Cu₂O (cuprous oxide) (Pn3̄m) / DFT (PBEsol) / unit cell volume 75.99 Å³ / number of formula units Z 2